Simulation summary

- KCuPaSe3 in Cmcm: r2SCAN+rVV10 quadrupole coupling size (Cu) 1.55 MHz, highest NQR line (Cu) 0.887 MHz
- monoclinic CdHgZn2S4 in Cm, no. 8, +0.75% uniaxial strain along [010]: PBEsol lowest optical phonon at the zone centre (negative if imaginary) 29.54 cm⁻¹
- cristobalite-type BPO4 in I-4, no. 82, V_{B}, in the growth that favours it most: r2SCAN with HSE06 band edges (remark: further charges may be stable) formation energy with Fermi level at valence band top (charge +1) 3.49 eV, formation energy with Fermi level at valence band top (charge 0) 5.77 eV, formation energy with Fermi level at valence band top (charge -2) 12.19 eV, formation energy with Fermi level at valence band top (charge -3) 17.95 eV
- cubic C in Fd-3m, no. 227, V_{C}: HSE06 (remark: another spin is within 0.1 eV) net spin moment (charge 0) 0 μB
- triclinic Ag4In2B2PSe7 in P1, no. 1, close pair: r2SCAN lattice constant a 8.281 Å, lattice constant b 8.276 Å, lattice constant c 12.20 Å, shortest distance between the two P atoms 3.203 Å
- orthorhombic YNiSi in Pnma, no. 62: r2SCAN electrons per atom (filled shells, Y 4d) 2.2, band centre from the Fermi level (filled shells, Y 4d) -2.63 eV, electrons per atom (filled shells, Ni 3d) 8.8, band centre from the Fermi level (filled shells, Ni 3d) -1.97 eV, electrons per atom (filled shells, Si 3p) 3.2, band centre from the Fermi level (filled shells, Si 3p) -2.80 eV
- hexagonal PtNbO2 in P-6m2, no. 187: r2SCAN, intrinsic part, bands filled at 300 K spin Hall conductivity in r2SCAN 230 ħ/e S/cm, spin Hall conductivity in r2SCAN with the spin along its own flow 319 ħ/e S/cm
- rhombohedral Bi2AlCrO6 in R3, no. 146: r2SCAN+U spontaneous polarisation 85.6 μC/cm², switching barrier upper bound 32.4 meV/atom, polar well depth upper bound 16.5 meV/atom, ideal switching field upper bound 16.3 MV/cm, non-polar reference's energy above the crystal 16.5 meV/atom
- zinc-blende Ge0.5Si0.5, Pt_{Ge}: r2SCAN with HSE06 band edges transition level above valence band (+1/0) 0.08 eV, transition level below conduction band (+1/0) 1.02 eV, transition level above valence band (0/-1) 0.75 eV, transition level below conduction band (0/-1) 0.35 eV, transition level above valence band (-1/-2) 1.07 eV, transition level below conduction band (-1/-2) 0.03 eV
- orthorhombic PdSnSe2 in Pmn21, no. 31: r2SCAN resistivity times mean free path along worst axis 121 ×10⁻¹⁶ Ω m²
- tetragonal Co3Ga2 in P4/mmm, no. 123: MACE-MPA-0 (machine-learned potential) elastic constant C44 114.3 GPa, Poisson's ratio (Hill average) 0.322, longitudinal speed of sound in a polycrystal 5.620 km/s, transverse speed of sound in a polycrystal 2.877 km/s, elastic Debye temperature 421.1 K
- orthorhombic Y3Pt2Si3 in Cmcm, no. 63: r2SCAN electrons per atom (filled shells, Y 4d) 2.1, band centre from the Fermi level (filled shells, Y 4d) -2.83 eV, electrons per atom (filled shells, Pt 5d) 8.9, band centre from the Fermi level (filled shells, Pt 5d) -4.09 eV, electrons per atom (filled shells, Si 3p) 3.0, band centre from the Fermi level (filled shells, Si 3p) -3.21 eV
- VMn3Ge2C2 in P3m1: r2SCAN volume 11.3 Å³/atom
- 2H-MoS2 in P63/mmc, F on S's site: HSE06 (remark: The perfect crystal gains by a distortion that a defect or a carrier set off in another calculation, so it is probably unstable at 0 K, and these numbers are for the undistorted form) transition level above valence band (+1/0) 0.53 eV, transition level below conduction band (+1/0) 0.82 eV
- Cu2InAlSe3S in P1, electrons: HSE06 + spin-orbit coupling Seebeck coefficient at 300 K (doping 1e+18 per cm³) -259 μV/K, Seebeck coefficient at 300 K (doping 1e+19 per cm³) -97 μV/K, Seebeck coefficient at 300 K (doping 1e+20 per cm³) -27 μV/K
- Fe3CoNi6 in P21/m: r2SCAN volume 10.9 Å³/atom
- wurtzite InAs in P63mc, +1.6% biaxial strain in the (10-10) plane, other dimensions held: HSE06 (remark: doubtful: the k-mesh, or the interpolation on it, may be too coarse) energy relative to the unstrained cell 7.152 meV/atom, mean in-plane stress, positive in tension 2.508 GPa
- RhAs in Pnma: LDA density 9.84 g/cm³, energy above competing phases -6 meV/atom, states at Fermi level 0.46 per eV per atom [expt.: density 9.72 g/cm³ (cherepanovite)]
- rhombohedral Sr3P2S8 in R-3c, no. 167: r2SCAN+rVV10 energy above hull 0.0 meV/atom, cohesive energy 4.32 eV/atom, density 2.87 g/cm³
- orthorhombic Ti2CuGa3 in Fmmm, no. 69: r2SCAN reflectance (450 nm) 43 %, reflectance (550 nm) 42 %, reflectance (633 nm) 45 %, reflectance (650 nm) 46 %
- monoclinic IrSiS in P21/c, no. 14: HSE06 calculated least direct gap 1.55 eV, calculated band gap with spin-orbit coupling 0.46 eV
- tetragonal Cu2ZnO4 in I41/amd, no. 141, hole carriers: r2SCAN + spin-orbit coupling (remark: The undoped crystal's own electrons and holes change the coefficient by 10 μV/K or more up to 10¹⁹ per cm³ at 600 K and up to 10²⁰ at 900 K, and the second set's often at heavier doping and lower temperature too. Those values, of which some even have their sign reversed, hang on the gap, and on giving electrons and holes the same relaxation time. r2SCAN usually makes a gap too narrow. HSE06 gives these bands a gap of 2.26 eV) Seebeck coefficient at 300 K (doping 1e+18 per cm³) 807 μV/K, Seebeck coefficient at 300 K (doping 1e+19 per cm³) 609 μV/K, Seebeck coefficient at 300 K (doping 1e+20 per cm³) 411 μV/K, Seebeck coefficient at 300 K (doping 1e+21 per cm³) 215 μV/K
- stannite Cu2HgSnSe4 in I-42m, no. 121, V_{Cu}[0], Cu-rich: r2SCAN unrelaxed formation energy 0.60 eV, change of net moment 0.0 μB
- monoclinic C9H13NO4 in Cc, no. 9: r2SCAN + spin-orbit coupling valence spin splitting 0.00 meV, conduction spin splitting 0.00 meV
- orthorhombic Cs2Zn3O4 in Ibam, no. 72: r2SCAN distance to the next valence band 0.00 eV
- tetragonal Ca3Hg2In in P4/mmm, no. 123: r2SCAN field gradient Vzz (In) -5.09 ×10²¹ V/m², field gradient's asymmetry (In) 0.00, quadrupole coupling size (In) 95.1 MHz, highest NQR line (In) 15.8 MHz
- Co2Rh3Pt4 in C2/m: r2SCAN log moment slope with log volume 1.29, hydrostatic bulk modulus 233 GPa
- monoclinic NaLuAs2O7 in C2, no. 5: r2SCAN shifted to the HSE06 gap refractive index at 589 nm (at 23° from a) 1.71, refractive index at 589 nm (at 35° from c) 1.72, refractive index at 589 nm (along b) 1.73
- hexagonal Ti4GaSn in P-6m2, no. 187: r2SCAN magnetic moment 0.14 μB/atom
- tetragonal Ba2SrTe2 in P4/mbm, no. 127: r2SCAN+rVV10 reflectance (450 nm) 18 %, reflectance (550 nm) 17 %, reflectance (633 nm) 24 %, reflectance (650 nm) 25 %
- interface of BaTi0.5Sn0.5O3 with La0.5Y0.5Ga0.5In0.5O3, coherently strained to (001)-oriented GdScO3: a dielectric-dependent hybrid + spin-orbit coupling hole barrier from the first layer into the second -0.206 eV, calculated first layer's gap 5.11 eV, calculated second layer's gap 5.38 eV
- tetragonal Nb2VCo9 in P4/mmm, no. 123: r2SCAN mean spins with what they induce (V) 1.12 μB